MnPtNi (space group P3m1); PBEsol (remark: not the ground state); unit cell volume (3 atoms) 39.20 Å³